According to DFT (PBE), Ag2As3Ca3Na (space group Amm2) has a magnetization M of 0.00 μ_B/atom.